Calculated properties

compound	symmetry	functional	remark	result
K2InUBr6	C2/m	r2SCAN+U	-	hole eff. mass (b direction) 29 m_e; m* of holes at 2° from the c-axis 40 m_e
monoclinic La4SiSe2S	P2/m	r2SCAN+rVV10	-	ε_1 at 633 nm 2.7; imaginary permittivity ε″ at 633 nm 6.3
SrPdO3	Cmcm	r2SCAN	-	average electron effective mass 1.60 m_e
GaN with a Si0.5Zr0.5O1.22N0.52 overlayer	-	r2SCAN	a learned potential made the glass	insulator density 3.912 g/cc; electronic dielectric constant of the gate insulator 3.937
orthorhombic GdK2Br5	Pnma	r2SCAN	-	V/N 31.8 Å3/atom
Ni5GaTe2	I4/mmm	r2SCAN+rVV10	-	g(E_F) 0.36 per eV per atom
Nowotny–Juza ZnLiAs	-	Boltzmann equation in r2SCAN+rVV10	-	wave-like tunneling fraction of the lattice thermal conductivity at 300 K from the Boltzmann transport equation with r2SCAN 1.01 %; r2SCAN Boltzmann-transport lattice thermal conductivity anisotropy (highest/lowest direction) at 300 K 1.00; 300 K lattice thermal conductivity (LTC) in the lowest-κ direction from r2SCAN Boltzmann transport calculations 7.30 W/m-K; mean phonon Γ/ω at 300 K (r2SCAN BTE) 1.36 %; mean κ_lat at T = 300 K obtained by solving the phonon Boltzmann equation with r2SCAN force constants 7.30 W/m-K
triclinic Mn2HgKCl8	P-1	HSE06	-	computed single-spin-channel band gap 3.72 eV
orthorhombic BiOF	Pnma	r2SCAN+rVV10	-	valence-band separation E_v1 − E_v2 0.00 eV
chrisstanleyite Pd3Ag2Se4	-	r2SCAN	-	ρ 8.04 g/cc; energy of cohesion 3.45 eV/atom; density of states at the Fermi level 0.069 per eV per atom
orthorhombic ThSrBr6	Pmma	r2SCAN+rVV10	-	exfoliation energy (E_exf) 14.3 meV/Å^2; exfoliation energy 36 meV per atom; monolayer ionization energy 6.98 eV
tetragonal Ga3Mg4La	P4/mmm	r2SCAN	-	phonon energy at which the cumulative resistivity at 77 K reaches 50% of its total 12 meV